r2SCAN meta-GGA run on LaPt2Ge2 (P2_1/c, monoclinic) finished: DOS at the Fermi level (SOC included) = 0.38 per eV per atom
r2SCAN+rVV10 run on strontium bismuth tantalate (100)/BST50(110) [perovskite (100)] finished: interface separation energy = 1.99 J m-2, minimum distance across the interface d_min = 1.93 Å, interface dipole (ID) = 1.26 eV